r²SCAN gives tetragonal Ca-In-Sn compound CaIn4Sn4 (I4/mmm) an enthalpy of formation of -0.1 eV/atom.
r2SCAN+rVV10 gives triclinic C6H12O14P2Zn (P-1) an elastic stiffness C45 of -3.8 GPa, an elastic stiffness C46 of -2.4 GPa and an elastic stiffness C56 of 5.4 GPa.